First-principles data

Compound, Symmetry, System, Theory, Remark, Result
CaCu2SiP, I4mm, -, LDA, -, energy of formation -0.62 eV/atom
rhombohedral IrMgO6Zn2, R3, "neutral H_{i} defect, 40-atom cell", HSE06, "doubtful: the run may have ended in a false, metastable or unconverged electronic or spin state", density of states within about 0.4 eV of the Fermi level 0.311 states/eV per atom